First-principles data

With PBEsol, we obtain for LiNbO3-type MgTiO3 a lowest optical phonon frequency at Γ (imaginary shown as negative) of 239.8 cm^-1, a relative permittivity ε_r (electronic contribution, averaged over directions) of 5.146, a mean long-wavelength refractive index of 2.268 and a birefringence (n_e − n_o) of -0.115. As measured, MgTiO3 (geikielite (hexagonal), R-3) has a refractive index of 2.19 (mean index). Calculations on In2GaAsBi2 [#119] with HSE06 yield a lowest optical phonon frequency at Γ (imaginary shown as negative) of 32.69 cm^-1. With PET-MAD-S 1.6 (machine-learned potential), we obtain for MoIr3 [P63/mmc] (+1.2% biaxial strain in the (11-20) plane) a lowest optical phonon frequency at Γ (imaginary shown as negative) of 87.05 cm^-1. With SevenNet-0 (machine-learned potential), we obtain for Sc2Ru3Pt [R-3m] a lowest optical phonon frequency at Γ (imaginary shown as negative) of 43.83 cm^-1. With EAM (force field), we obtain for Ti4Co7Ni [#10] (at 20 GPa) a lowest optical phonon frequency at Γ (imaginary shown as negative) of 70.57 cm^-1. Calculations on B2 CoGa (under uniaxial strain of +2% in the [001] direction) with LDA yield a lowest optical phonon frequency at Γ (imaginary shown as negative) of 248.1 cm^-1. Calculations on AgNi2AlO4 [#121] (using the AgZn2AlO4 cell parameters) with r2SCAN (remark: doubtful: the run may have ended in a false, metastable or unconverged electronic or spin state) yield a lowest optical phonon frequency at Γ (imaginary shown as negative) of -1347 cm^-1. With rev-vdW-DF2, we obtain for h-BN [#194] a lowest optical phonon frequency at Γ (imaginary shown as negative) of 47.17 cm^-1 and a κ_L along the c axis at room temperature of 5.953 W m-1 K-1. In experiments on it, the thermal conductivity is 3 W/(m K) (hexagonal, along c, approximate value). With PBEsol, we obtain for MoGeO2 [#166] (under uniaxial strain of -2% in the [11-20] direction) a lowest optical phonon frequency at Γ (imaginary shown as negative) of 75.05 cm^-1. Calculations on CaCu2Sn2 [C2/m] with PBEsol yield a lowest optical phonon frequency at Γ (imaginary shown as negative) of 97.64 cm^-1. Calculations on Sc2GaAlN4 [#123] (at 3 GPa) with r2SCAN yield a lowest optical phonon frequency at Γ (imaginary shown as negative) of 117.1 cm^-1. Calculations on BaMgTe2 [#123] with vdW-DF-C09 yield a lowest optical phonon frequency at Γ (imaginary shown as negative) of -82.53 cm^-1. With PBEsol, we obtain for Mg2CaBN3 [P63/mmc] (-1% biaxial strain in the (0001) plane) a lowest optical phonon frequency at Γ (imaginary shown as negative) of 45.20 cm^-1. Calculations on LaSbO4 [#88] with PBEsol yield a lowest optical phonon frequency at Γ (imaginary shown as negative) of 75.91 cm^-1, a relative permittivity ε_r (electronic contribution, averaged over directions) of 4.509, a mean long-wavelength refractive index of 2.123 and a birefringence (n_e − n_o) of -0.018. With PET-OMat-S (machine-learned potential), we obtain for La2AuSb [#123] a lowest optical phonon frequency at Γ (imaginary shown as negative) of 23.09 cm^-1. With LDA, we obtain for PNO [Cc] a lowest optical phonon frequency at Γ (imaginary shown as negative) of 238.4 cm^-1. Calculations on MgCd3S3Te [Pmn21] with HSE06 yield a lowest optical phonon frequency at Γ (imaginary shown as negative) of 38.09 cm^-1. With PBEsol, we obtain for alpha-Zn2V2O7 ((001) plane strained biaxially by +3%) a lowest optical phonon frequency at Γ (imaginary shown as negative) of 77.24 cm^-1, a relative permittivity ε_r (electronic contribution, averaged over directions) of 4.357 and a mean long-wavelength refractive index of 2.087. Calculations on ZrAl2 [#191] (under uniaxial strain of -4.5% in the [1-100] direction) with PBEsol yield a lowest optical phonon frequency at Γ (imaginary shown as negative) of 136.7 cm^-1. With PBEsol, we obtain for PtCu3Ag2 [#164] a lowest optical phonon frequency at Γ (imaginary shown as negative) of 44.15 cm^-1. Calculations on YHg2 [#191] with r2SCAN yield a lowest optical phonon frequency at Γ (imaginary shown as negative) of 33.58 cm^-1. With r2SCAN, we obtain for Nb4N5 [#87] (under uniaxial strain of +1.5% in the [100] direction) a lowest optical phonon frequency at Γ (imaginary shown as negative) of 115.9 cm^-1. With LDA, we obtain for L12 NbRu3 (under uniaxial strain of -1% in the [001] direction) a lowest optical phonon frequency at Γ (imaginary shown as negative) of 145.8 cm^-1. Calculations on Sc5ZrIn4 [#123] with PBEsol yield a lowest optical phonon frequency at Γ (imaginary shown as negative) of 51.94 cm^-1. Calculations on Ge7C [#38] ((001) plane strained biaxially by -1.6%) with r2SCAN yield a lowest optical phonon frequency at Γ (imaginary shown as negative) of 58.86 cm^-1. Calculations on Sn3GeS4Se4 [#10] with PET-MAD-S 1.6+D3(BJ) (machine-learned potential) yield a lowest optical phonon frequency at Γ (imaginary shown as negative) of 40.24 cm^-1. With HSE06, we obtain for Cd2TaAlB8 [#191] a lowest optical phonon frequency at Γ (imaginary shown as negative) of -58.05 cm^-1. With HSE06, we obtain for K4Na2PAs [#187] a lowest optical phonon frequency at Γ (imaginary shown as negative) of 61.59 cm^-1. Calculations on Si5GeSn4 [I-4m2] with PET-OMat-S (machine-learned potential) yield a lowest optical phonon frequency at Γ (imaginary shown as negative) of 57.10 cm^-1. With r2SCAN, we obtain for La2FeSn [#160] (remark: not the ground state) a lowest optical phonon frequency at Γ (imaginary shown as negative) of 80.75 cm^-1. With r2SCAN, we obtain for TiZrSn2Bi2 [#99] a lowest optical phonon frequency at Γ (imaginary shown as negative) of 63.11 cm^-1. With PBEsol, we obtain for MoRu7 [Fmm2] a lowest optical phonon frequency at Γ (imaginary shown as negative) of 131.9 cm^-1, a dimensionless electron–phonon coupling λ_el-ph of 0.460 and an electron mean free path at room temperature of 7.226 nm.